DFT results

formula & space group & method & result \\
\hline
strontium hafnium lead oxide (Sr₂HfPbO₆) & Fm3̄m, #225 & MACE-MPA-0+D3(BJ) (machine-learned potential) & cell volume V 584.6 Å³; number of atoms in the cell 40; volume per atom 14.62 Å³ \\
intermetallic Hf₃Ru₂Pt₇ & P4/mmm, #123 & r²SCAN & cell volume V (Z = 1) 189.6 Å³; volume per atom 15.80 Å³ \\
Lu3Co2Zn & P4/mmm & GAM & cell volume V (Z = 1) 120.4 Å³ \\
intermetallic ZrNi₄Pt & F4̄3m, #216 & r²SCAN & cell volume V 305.3 Å³; number of formula units Z 4 \\